Simulation summary

[revTPSS] SrPdH6 [R-3m]: unit-cell volume (hexagonal axes, 24 atoms) = 243.4 Å³
[HSE12s] YTiCu2Pd4 [Pmm2]: unit-cell volume = 125.5 Å³, number of formula units Z = 1
[MACE-MPA-0 (machine-learned potential)] BaPbSn2O6 [Pmm2]: volume of the conventional unit cell = 145.3 Å³, number of atoms in the cell = 10
[DFT-r2SCAN] Sr2Sn [Fm-3m]: unit cell volume = 513.6 Å³, number of atoms in the cell = 12
[DFT-PBEsol] La2AlSiH3 [Pm]: cell volume = 107.9 Å³, number of atoms in the cell = 7, volume per atom = 15.42 Å³
[DFT-PBE] full-Heusler MgPd2Sb: unit-cell volume = 281.1 Å³, number of formula units Z = 4, volume per atom = 17.57 Å³
[DFT (LDA)] NaNO3 [R32]: unit cell volume (hexagonal axes) = 175.3 Å³, number of formula units Z = 3
[MACE-MPA-0 (machine-learned potential)] ordered Cr2In0.5Al0.5C [P-6m2]: unit cell volume = 95.18 Å³, number of atoms in the cell = 8
[MACE-MPA-0 (machine-learned potential)] SrBi2O6 [P-31m]: conventional cell volume = 151.5 Å³, number of atoms in the cell = 9
[DFT-r2SCAN] Ta2WRe [Fm-3m]: conventional cell volume (Z = 4) = 263.5 Å³, volume per atom = 16.47 Å³
[DFT-PBE] delta-Ni2Al3 [P-3m1]: cell volume V = 69.41 Å³, number of atoms in the cell = 5, volume per atom = 13.88 Å³
[PET-OMAD-S+D3(BJ) (machine-learned potential)] Sb2Te3 [R-3m]: unit cell volume (hexagonal axes, 15 atoms) = 444.2 Å³, volume per atom = 29.62 Å³
[rev-vdW-DF2] ordered PbS0.5Se0.25Te0.25 [Pm]: unit cell volume = 240.9 Å³, number of atoms in the cell = 8
[DFT-r2SCAN] KBiO3 [Cmcm]: unit cell volume (20 atoms) = 303.6 Å³
[SevenNet-0+D3(BJ) (machine-learned potential)] ScSbSe2Te [R3m]: unit cell volume (hexagonal axes, Z = 3) = 397.1 Å³
[GAM] Al4NPAs2 [Pmm2]: conventional cell volume = 152.5 Å³, number of formula units Z = 1
[SG4] cubic GeTe: unit cell volume = 202.2 Å³, number of atoms in the cell = 8
[AM05] SrCa2LaNi [P4/mmm]: unit cell volume (Z = 1) = 170.7 Å³
[DFT-HSE06] NiCoO2 [R-3m]: cell volume (hexagonal axes, 12 atoms) = 113.2 Å³
[DFT (LDA)] TaNbS8 [P422]: unit-cell volume = 178.5 Å³, number of formula units Z = 1
[DFT-PBEsol] ordered Zr0.5Ti0.5V2Mo3 [C2/m]: unit cell volume = 356.0 Å³, number of atoms in the cell = 24
[DFT-r2SCAN] TlAu2Sb [P4/mmm]: unit-cell volume = 95.84 Å³, number of formula units Z = 1
[MACE-MPA-0+D3(BJ) (machine-learned potential)] AlB5N6 [Amm2]: volume of the unit cell (24 atoms) = 225.9 Å³
[DFT-r2SCAN] Nd2MgPtO6 [P21/c]: cell volume (20 atoms) = 243.8 Å³, volume per atom = 12.19 Å³
[DFT-HSE06] Nb2PtNi [I4/mmm]: cell volume V = 120.1 Å³, number of atoms in the cell = 8
[DFT-PBE] NiCo3Si8 [Cmmm]: cell volume = 309.4 Å³, number of formula units Z = 2, volume per atom = 12.89 Å³
[DFT-r2SCAN] ScMgZn4 [P6/mmm]: unit-cell volume = 100.7 Å³, number of atoms in the cell = 6, volume per atom = 16.79 Å³
[EAM (force field)] TiWAl2 [Cmmm]: unit cell volume = 139.2 Å³, number of atoms in the cell = 8, volume per atom = 17.40 Å³
[r2SCAN0] Al16Hf7PO39N [P1]: unit cell volume (64 atoms) = 692.5 Å³
[DFT (LDA)] ordered In0.2Ga0.2Al0.6P [R3m]: unit cell volume (hexagonal axes) = 626.4 Å³, number of atoms in the cell = 30
[DFT-PBEsol] MnFeCo20Pd2 [Amm2]: conventional cell volume = 521.2 Å³, number of atoms in the cell = 48, volume per atom = 10.86 Å³
[MACE-MPA-0 (machine-learned potential)] Li2ZnGeTe4 [I-42m]: volume of the unit cell (Z = 2) = 486.1 Å³